Computed values

At the DFT-r2SCAN level, Cd2Os(CN)6 in P-31m (at 300 K) shows an isochoric heat capacity of 1.88 MJ/(m³ K).
At the DFT-r2SCAN level, CaH2P2O7 in C2/c (at 600 K) shows an isochoric heat capacity of 2.72 MJ/(m³ K).
According to DFT-r2SCAN, AgTaO3 in Pnma (at 300 K) has an isochoric heat capacity of 2.82 MJ/(m³ K) and a cubic forces at classical thermal displacements percent of harmonic of 16.
According to DFT-r2SCAN, Zr(SO4)2 in Pnma (at 300 K) has an isochoric heat capacity of 2.22 MJ/(m³ K).
At the DFT-r2SCAN level, SrGaH5 in Pnma (at 300 K) shows an isochoric heat capacity of 1.71 MJ/(m³ K).